DFT results

crystal, symmetry, case, functional, remark, result
Ag2Li3Ge3, Pn-3m, p-type conduction, r2SCAN with spin–orbit coupling, "The undoped crystal's own electrons and holes change the coefficient by 10 μV/K or more up to 10²¹ per cm³ at 300 K, up to 10²¹ at 600 K and up to 10²¹ at 900 K, and the second set's often at heavier doping and lower temperature too. Those values, of which some even have their sign reversed, hang on the overlap, and on giving electrons and holes the same relaxation time. r2SCAN can close a real gap. HSE06 gives these bands no gap", thermopower at 300 K for a doping level of 1e+18 cm⁻³ -22 μV/K; thermopower at 300 K for a doping level of 1e+19 cm⁻³ -22 μV/K; thermopower at 300 K for a doping level of 1e+20 cm⁻³ -21 μV/K; thermopower at 300 K for a doping level of 1e+21 cm⁻³ 11 μV/K
pyrochlore La2Ti2O7, Fd-3m, holes, r2SCAN with spin–orbit coupling, -, thermopower at 300 K for a doping level of 1e+18 cm⁻³ 634 μV/K; thermopower at 300 K for a doping level of 1e+19 cm⁻³ 438 μV/K; thermopower at 300 K for a doping level of 1e+20 cm⁻³ 262 μV/K; thermopower at 300 K for a doping level of 1e+21 cm⁻³ 133 μV/K
GaInZnTeS3, P1, conduction electrons, r2SCAN with spin–orbit coupling, -, thermopower at 300 K for a doping level of 1e+18 cm⁻³ -304 μV/K; thermopower at 300 K for a doping level of 1e+19 cm⁻³ -128 μV/K; thermopower at 300 K for a doping level of 1e+20 cm⁻³ -47 μV/K
C3H5LiO2, P21/c, electrons, r2SCAN with spin–orbit coupling, -, thermopower at 300 K for a doping level of 1e+18 cm⁻³ -653 μV/K; thermopower at 300 K for a doping level of 1e+19 cm⁻³ -455 μV/K; thermopower at 300 K for a doping level of 1e+20 cm⁻³ -256 μV/K; thermopower at 300 K for a doping level of 1e+21 cm⁻³ -67 μV/K
YTeO6N, Cmce, p-type conduction, HSE06 with spin–orbit coupling, -, thermopower at 300 K for a doping level of 1e+18 cm⁻³ 624 μV/K; thermopower at 300 K for a doping level of 1e+19 cm⁻³ 426 μV/K; thermopower at 300 K for a doping level of 1e+20 cm⁻³ 235 μV/K
barium selenite, P2_1/m, conduction electrons, r2SCAN with spin–orbit coupling, -, thermopower at 300 K for a doping level of 1e+18 cm⁻³ -597 μV/K; thermopower at 300 K for a doping level of 1e+19 cm⁻³ -400 μV/K; thermopower at 300 K for a doping level of 1e+20 cm⁻³ -215 μV/K; thermopower at 300 K for a doping level of 1e+21 cm⁻³ -84 μV/K
SnNa3Si3O9F, C2/m, p-type conduction, r2SCAN with spin–orbit coupling, "The holes are so heavy that they may hop rather than move in bands, which the calculation assumes", thermopower at 300 K for a doping level of 1e+18 cm⁻³ 702 μV/K; thermopower at 300 K for a doping level of 1e+19 cm⁻³ 503 μV/K; thermopower at 300 K for a doping level of 1e+20 cm⁻³ 305 μV/K; thermopower at 300 K for a doping level of 1e+21 cm⁻³ 107 μV/K
AgCd2AlO4, I-42m, electrons, HSE06 with spin–orbit coupling, -, thermopower at 300 K for a doping level of 1e+18 cm⁻³ -331 μV/K; thermopower at 300 K for a doping level of 1e+19 cm⁻³ -150 μV/K; thermopower at 300 K for a doping level of 1e+20 cm⁻³ -41 μV/K